First-principles data

crystal, symmetry, functional, result
orthorhombic Fr2ZnCdSb2, "Amm2, no. 38", hybrid DFT (HSE06), cell volume (12 atoms) 484.5 Å³
HfSiGe2O8, Cmm2, DFT (r2SCAN), volume of the conventional unit cell 233.4 Å³; number of atoms in the cell 24; volume per atom 9.726 Å³